Simulation summary

1. PuGa2Br5 [#69]: r2SCAN+rVV10 volume 36.4 Å³ per atom
2. PtBaSb2 [#10]: HISS+SOC volume 29.5 Å³ per atom
3. Mn2ZnSiS5 [#35]: r²SCAN volume 21.4 Å³ per atom
4. RuScSrO6 [#149]: r²SCAN volume 14.2 Å³ per atom